[r2SCAN] LiSiB₆ (Cmce): field gradient Vzz (Li) = 0.062 ×10²¹ V/m², field gradient's asymmetry (Li) = 0.88, quadrupole coupling size (Li) = 0.060 MHz, highest NQR line (Li) = 0.034 MHz, field gradient Vzz (Si) = -0.62 ×10²¹ V/m², field gradient's asymmetry (Si) = 0.46
[r2SCAN] Mg-Zn-Sn compound Mg₁₆Zn₁₂Sn (Cm): field gradient Vzz (Sn) = 6.92 ×10²¹ V/m², field gradient's asymmetry (Sn) = 0.21
[r2SCAN] Ba-Rh-Sn compound Ba₃Rh₂Sn₄ (C2/m): field gradient Vzz (Rh) = 4.57 ×10²¹ V/m², field gradient's asymmetry (Rh) = 0.31
[r2SCAN] CaPdAuGe2 (I-4m2): field gradient Vzz (Ca) = -0.32 ×10²¹ V/m², field gradient's asymmetry (Ca) = 0.00, quadrupole coupling size (Ca) = 0.314 MHz, highest NQR line (Ca) = 0.067 MHz, field gradient Vzz (Pd) = 1.71 ×10²¹ V/m², field gradient's asymmetry (Pd) = 0.00